Calculated properties

| crystal | space group | method | unit cell volume (28 atoms) [Å³] |
|---|---|---|---|
| Ca$_5$Au$_2$ | C2/c | r2SCAN | 890.6 |